DFT results

NaCl-type lanthanum monotelluride | vdW-DF2 | volume of the conventional unit cell (Z = 4): 299.0 Å³
CuAl2-type CuIn2 (I4/mcm) | DFT-HSE06 | volume of the conventional unit cell: 240.0 Å³ | number of formula units Z: 4 | volume per atom: 20.00 Å³
hexagonal silver chloride (#194) | DFT-r2SCAN | volume of the conventional unit cell (4 atoms): 101.2 Å³ | volume per atom: 25.30 Å³
tetragonal ScRu2As2 (#139) | PET-MAD-S 1.6 (machine-learned potential) | volume of the conventional unit cell (Z = 2): 167.0 Å³
chalcopyrite lithium gallium telluride (#122) | DFT (LDA) | volume of the conventional unit cell (16 atoms): 451.0 Å³
hexagonal close-packed rhenium | SevenNet-l3i5 (machine-learned potential) | volume of the conventional unit cell (2 atoms): 30.18 Å³
orthorhombic Ca2ZnP2 (#36) | r2SCAN+rVV10 | volume of the conventional unit cell (Z = 4): 434.2 Å³ | volume per atom: 21.71 Å³
tetragonal scheelite bismuth vanadate | DFT-r2SCAN | volume of the conventional unit cell: 305.8 Å³ | number of formula units Z: 4
monoclinic MgAuInS2 (#12) | r2SCAN+rVV10 | volume of the conventional unit cell (Z = 28): 2786 Å³
orthorhombic Ag2GeSeTe2 (#36) | PET-MAD-S 1.6 (machine-learned potential) | volume of the conventional unit cell (Z = 4): 706.5 Å³
Cu8Cd15BeIn8S32 (P-4) | r2SCANh | volume of the conventional unit cell: 1457 Å³ | number of atoms in the cell: 64 | volume per atom: 22.77 Å³
cubic La3YO6 (#206) | DFT-HSE06 | volume of the conventional unit cell (80 atoms): 1391 Å³
orthorhombic LiBeCl3 (#21) | r2SCAN0 | volume of the conventional unit cell: 416.6 Å³ | number of atoms in the cell: 20 | volume per atom: 20.83 Å³
LaIrGe3 (I4mm) | DFT (LDA) | volume of the conventional unit cell: 192.3 Å³ | number of atoms in the cell: 10 | volume per atom: 19.23 Å³
AlAsO4 (P3121) | DFT-PBEsol | volume of the conventional unit cell: 249.4 Å³ | number of formula units Z: 3
BaTiO3 (Amm2) | DFT (LDA) | volume of the conventional unit cell (10 atoms): 123.4 Å³